Calculated properties

At the SevenNet-0 (machine-learned potential) level, ordered Hf$_{0.5}$Zr$_{0.5}$N in I4$_1$/amd shows a lowest zone-center optical phonon frequency (negative if imaginary) of -32.45 1/cm.
At the PET-OMat-S (machine-learned potential) level, V3CrRu4 in Im-3m shows a lowest zone-center optical phonon frequency (negative if imaginary) of -66.89 1/cm.
According to r2SCAN meta-GGA, SrCu$_3$O$_4$ in Cmmm (-1.5% axial strain in the [010] direction) has a lowest zone-center optical phonon frequency (negative if imaginary) of 120.5 1/cm.
At the HSE06 hybrid DFT level, Cu$_5$Ag$_3$ in Amm2 shows a lowest zone-center optical phonon frequency (negative if imaginary) of 53.05 1/cm.
According to r²SCAN+rVV10, sodium tin trichloride in Cmc2$_1$ has a lowest zone-center optical phonon frequency (negative if imaginary) of 20.85 1/cm.
According to DFT (PBEsol), HfPtSi in P-62m has a lowest zone-center optical phonon frequency (negative if imaginary) of 61.55 1/cm.
At the PET-OMAD-S (machine-learned potential) level, LaCaCu$_2$Ga$_2$ in P$\bar{3}$m1 (remark: doubtful: it relaxed to a cell whose proportions differ from the given one's by over 8%) shows a lowest zone-center optical phonon frequency (negative if imaginary) of 69.72 1/cm.